[DFT-PBEsol] CaSn2Bi2 (P2_1/m): unit cell volume = 285.2 Å³, number of atoms in the cell = 10, volume per atom = 28.52 Å³
[DFT-PBEsol] In4N2PAs (Amm2): unit cell volume (32 atoms) = 655.5 Å³, volume per atom = 20.49 Å³
[PET-OMat-S (machine-learned potential)] Mg14ZnAl (Amm2): unit cell volume (32 atoms) = 695.9 Å³
[DFT-PBEsol] CaLa2Se4 (I-42d): unit cell volume (Z = 4) = 707.0 Å³
[DFT-r2SCAN] ZrTiInN (P-3m1): unit cell volume = 127.6 Å³, number of formula units Z = 2
[r2SCAN+U+rVV10] InTi2Cl8 (C2/m): unit cell volume (Z = 2) = 660.9 Å³
[DFT (LDA)] hexagonal Pd2Ge (P-62m): unit cell volume (Z = 3) = 129.0 Å³
[DFT-PBE] Ru2PSb (Pmn2_1): unit cell volume = 127.3 Å³, number of formula units Z = 2
[DFT-r2SCAN] ReO3 (P4/mmm): unit cell volume (4 atoms) = 52.57 Å³
[DFT-r2SCAN] LaCoPoO6 (P312): unit cell volume (Z = 1) = 122.5 Å³
[DFT-PBE] Sn2Hg3Zn3S8 (P3m1): unit cell volume = 411.5 Å³, number of atoms in the cell = 16
[MACE-MPA-0 (machine-learned potential)] TiCuAl3 (P3m1): unit cell volume (5 atoms) = 82.05 Å³